DFT results

formula & symmetry & system & method & result & experiment \\
\hline
SrNi$_2$As$_2$ & I4/mmm, No. 139 & - & DFT (r2SCAN) & density ρ 6.46 g/cm3; decomposition energy (negative if stable) -10 meV per atom; cohesive energy per atom 4.10 eV/atom; density of states at the Fermi level 0.63 per eV per atom & - \\
Ba2GaNbO6 & Fm-3m & no spin & DFT (r2SCAN) & density ρ 6.75 g/cm3; cohesive energy per atom 5.98 eV/atom & - \\
Cs$_2$NaAgF$_6$ & Fm$\bar{3}$m, No. 225 & - & DFT (r2SCAN) & density ρ 4.90 g/cm3; cohesive energy per atom 3.43 eV/atom & - \\
ZrNI & Cc, No. 9 & - & r2SCAN+rVV10 & density ρ 5.25 g/cm3; cohesive energy per atom 5.69 eV/atom & ZrNI (FeOCl type, Pmmn): density = 5.31 g/cm³ (X-ray density, X-ray powder diffraction) \\
BaF$_6$ & I4$_1$/amd, No. 141 & - & r2SCAN+rVV10 & density ρ 3.54 g/cm3; cohesive energy per atom 2.84 eV/atom & - \\
ThZrCl$_8$ & C2, No. 5 & - & r2SCAN+rVV10 & density ρ 3.75 g/cm3; cohesive energy per atom 4.58 eV/atom & - \\
LaBr$_4$O$_2$(ClO$_2$) & P$\bar{1}$, No. 2 & - & r2SCAN+rVV10 & density ρ 4.12 g/cm3; cohesive energy per atom 3.12 eV/atom & - \\
cubic double perovskite Ba$_2$YRuO$_6$ & - & - & r2SCAN+rVV10 & density ρ 6.45 g/cm3; decomposition energy (negative if stable) -75 meV per atom; cohesive energy per atom 6.08 eV/atom & - \\
LiFe$_6$Ge$_6$ & P6/mmm, No. 191 & - & DFT (PBE) & density ρ 7.39 g/cm3; decomposition energy (negative if stable) -34 meV per atom; cohesive energy per atom 4.31 eV/atom; density of states at the Fermi level 0.53 per eV per atom & LiFe6Ge6 (hexagonal, P6/mmm): density = 7.21 g/cm³ (directly measured, not X-ray density) \\
TiP$_2$ & Pnma, No. 62 & - & DFT (r2SCAN) & density ρ 4.28 g/cm3; cohesive energy per atom 4.70 eV/atom; density of states at the Fermi level 0.20 per eV per atom & TiP2 (phase not stated): density = 4.272 g/cm³ (X-ray) \\
NiTiCl6 & R-3 & - & r2SCAN+U & density ρ 3.09 g/cm3 & - \\
AgTiF$_5$ & Imm2, No. 44 & - & DFT (r2SCAN) & density ρ 3.81 g/cm3; decomposition energy (negative if stable) 41 meV per atom; cohesive energy per atom 4.63 eV/atom & - \\
delta′-LiAl3 & Pm-3m & - & DFT (PBEsol) & density ρ 2.278 g/cm3; mean nearest-neighbor separation 2.829 Å; lattice parameter along the a axis 4.001 Å; average nearest-neighbor distance at the 12-coordinate Li site 2.829 Å & a = 4.01 Å (δ' (L1_2), precipitate in Al-Li alloys) \\
NiIrZnGa & R$\bar{3}$m, No. 166 & - & DFT (r2SCAN) & density ρ 12.42 g/cm3; decomposition energy (negative if stable) 7 meV per atom; cohesive energy per atom 4.38 eV/atom; density of states at the Fermi level 0.45 per eV per atom & - \\
BaDy$_2$PdO$_5$ & P4/mbm, No. 127 & - & hybrid DFT (HSE06) & density ρ 8.72 g/cm3 & - \\
YCoGa & Pnma, No. 62 & - & DFT (r2SCAN) & density ρ 6.62 g/cm3; decomposition energy (negative if stable) 52 meV per atom; cohesive energy per atom 4.35 eV/atom; density of states at the Fermi level 0.59 per eV per atom & - \\